Crystal  Symmetry  System  Theory  Remark  Surface ionization potential (IP) [eV]
(100)-oriented MoYO$_{3}$ surface  Pnma, no. 62  t$_{film}$ = 8.8 Å  HSE12s  not the ground state  3.93